CsBrF [P4/mmm] by rev-vdW-DF2 => cell volume 88.29 Å³, number of formula units Z 1, volume per atom 29.43 Å³
hexagonal AuAl6Si2 [P-62m] by MACE-MPA-0 (machine-learned potential) => cell volume (Z = 1) 151.4 Å³
tetragonal WNi3Ga2 [P4/mmm] by r2SCAN meta-GGA => cell volume 73.56 Å³, number of atoms in the cell 6, volume per atom 12.26 Å³
monoclinic NaBiSn2Te4 [C2/m] by r2SCAN meta-GGA => cell volume (16 atoms) 527.4 Å³
tetragonal Ti2TaMoCu2 [P4mm] by EAM (force field) => cell volume 93.76 Å³, number of atoms in the cell 6, volume per atom 15.63 Å³
tetragonal Mg3WPd12 [P4/mmm] by r2SCAN meta-GGA => cell volume (Z = 1) 242.3 Å³
Rb2BaCdSb2 [Pmc21] by r2SCAN+rVV10 => cell volume (Z = 2) 442.9 Å³
Rb2ZnCl2Br2 [I4/mmm] by DFT (PBEsol) => cell volume (14 atoms) 411.4 Å³, volume per atom 29.39 Å³
trigonal BaLu2Se3 [P-3m1] by MACE-MPA-0 (machine-learned potential) => cell volume 159.6 Å³, number of formula units Z 1
β-Mg3As2 [P-3m1] by r2SCAN+rVV10 => cell volume 105.0 Å³, number of atoms in the cell 5
monoclinic Ca4MnHgO6 [C2/m] by DFT (PBEsol) => cell volume (Z = 2) 314.4 Å³
MgMn4BeAs4 [P222] by r2SCAN meta-GGA => cell volume 405.4 Å³, number of formula units Z 2